At the r2SCAN+U shifted to the HSE06 gap level, Rb$_3$MnF$_7$ (space group P4/mbm) shows a lowest photon energy with direct absorption coefficient α$_{dir}$ ≥ 1 μm⁻¹ of 5.07 eV, a calculated energy difference ΔE (absorption onset minus band gap) of 0.93 eV, a lowest photon energy with direct absorption coefficient α$_{dir}$ ≥ 10 μm⁻¹ of 5.76 eV, an absorption coefficient at 589 nm from direct transitions of 0.00 per μm and a η$_{max}$ of an ideal 0.5 μm thick solar cell (direct transitions only) of 0.0 %.
At the r2SCAN+rVV10 shifted to the HSE06 gap level, K$_2$HfSe$_3$ (space group C2/m) shows a lowest photon energy with direct absorption coefficient α$_{dir}$ ≥ 1 μm⁻¹ of 3.09 eV, a calculated energy difference ΔE (absorption onset minus band gap) of 0.26 eV, a lowest photon energy with direct absorption coefficient α$_{dir}$ ≥ 10 μm⁻¹ of 3.16 eV, an absorption coefficient at 589 nm from direct transitions of 0.00 per μm and a η$_{max}$ of an ideal 0.5 μm thick solar cell (direct transitions only) of 3.3 %.